DFT results

According to PBEsol, quasi-harmonic to first order, at constant pressure, Dy2AlSi2 [Immm] has a heat capacity at constant pressure at 300 K by PBEsol of 117.5 J/(mol K).